crystal	symmetry	functional	result
SrZnO2	R-3m	DFT (r2SCAN)	conventional cell volume (hexagonal axes) 156.0 Å³; number of atoms in the cell 12
AgSbSe	Pnma, orthorhombic	DFT (PBEsol)	unit cell volume 341.7 Å³; number of atoms in the cell 12
BaPd2Ge2	I4/mmm, tetragonal	r²SCAN+rVV10	unit cell volume 217.3 Å³; number of formula units Z 2
Ta2Re4W	C2/m, monoclinic	DFT (r2SCAN)	unit cell volume 220.3 Å³; number of atoms in the cell 14
In3Al2N2P3	R3m, rhombohedral	DFT (r2SCAN)	unit cell volume (hexagonal axes, Z = 3) 578.0 Å³
rhombohedral Al4C3	R-3m, rhombohedral	PET-OMAD-S (machine-learned potential)	cell volume V (hexagonal axes, 21 atoms) 241.2 Å³
ordered In0.6Ga0.4P	Imm2, orthorhombic	PET-MAD-S 1.6 (machine-learned potential)	volume of the unit cell 468.0 Å³; number of atoms in the cell 20; volume per atom 23.40 Å³
ZrSi2	P6_222, hexagonal	PET-OMat-S (machine-learned potential)	volume of the unit cell 151.0 Å³; number of atoms in the cell 9; volume per atom 16.78 Å³
InCl	Cmcm, orthorhombic	DFT (PBEsol)	unit cell volume (Z = 4) 220.4 Å³; volume per atom 27.55 Å³
Zn4TeSe2O	P-42m, tetragonal	DFT (PBE)	unit cell volume (8 atoms) 173.3 Å³
CdF2	Pnma, orthorhombic	TM	unit cell volume (12 atoms) 143.5 Å³; volume per atom 11.96 Å³
Na2Dy3O(BO3)3	Cm, monoclinic	DFT (r2SCAN)	volume of the conventional unit cell (Z = 2) 438.8 Å³; volume per atom 12.19 Å³
LiCe2CuO2Se2	P-4m2	DFT (r2SCAN)	unit cell volume (Z = 1) 143.7 Å³
CsRb2KS2	P-4m2, tetragonal	BLYP	unit cell volume 256.5 Å³; number of atoms in the cell 6
IrPS	P2_13, cubic	PET-OMat-S (machine-learned potential)	volume of the conventional unit cell (Z = 4) 184.3 Å³
Y2Ir6Al	C2/m	DFT (PBEsol)	cell volume (18 atoms) 308.5 Å³
ZnMnS2	Cm	DFT (PBEsol)	unit-cell volume 156.4 Å³; number of formula units Z 2; volume per atom 19.55 Å³
Rb2AcSbTe4	P2/m	r²SCAN+rVV10	cell volume V 321.2 Å³; number of atoms in the cell 8; volume per atom 40.15 Å³
Na4AlNH4	Cmc2_1, orthorhombic	r²SCAN+rVV10	conventional cell volume (Z = 16) 2056 Å³
Ga3Al2As4Sb	Cm	DFT (r2SCAN)	unit cell volume (20 atoms) 479.8 Å³
ZrSn2S2Se4	P-3m1, trigonal	r²SCAN+rVV10	unit-cell volume (Z = 1) 224.3 Å³; volume per atom 24.93 Å³
VMn2C2	Cmcm, orthorhombic	DFT (r2SCAN)	unit cell volume (20 atoms) 193.4 Å³; volume per atom 9.670 Å³
CsPuF4	Pnma, orthorhombic	r²SCAN+U	unit-cell volume 422.9 Å³; number of atoms in the cell 24; volume per atom 17.62 Å³
Mn2ZrGeO6	R3, rhombohedral	DFT (PBEsol)	conventional cell volume (hexagonal axes) 326.6 Å³; number of atoms in the cell 30
HfGeO4	I41/a	DFT (r2SCAN)	conventional cell volume (Z = 4) 247.7 Å³
InAl3N3P	Amm2, orthorhombic	DFT (PBEsol)	volume of the conventional unit cell 218.8 Å³; number of atoms in the cell 16
InSnPN4	I-4, tetragonal	DFT (r2SCAN)	cell volume 193.5 Å³; number of formula units Z 2
BaMgH2O2At2	Cm, monoclinic	DFT (r2SCAN)	conventional cell volume 389.5 Å³; number of formula units Z 2
CaBi4O9	P-3	r²SCAN+rVV10	volume of the conventional unit cell (Z = 2) 433.2 Å³
Cu2S3	P3m1, trigonal	DFT (r2SCAN)	cell volume V 85.50 Å³; number of atoms in the cell 5
IrO2H5Cl6	C2/c, monoclinic	r²SCAN+rVV10	volume of the conventional unit cell 877.0 Å³; number of atoms in the cell 56
Rb7Mn2I11	P1, triclinic	r²SCAN+U+rVV10	unit cell volume 1776 Å³; number of atoms in the cell 40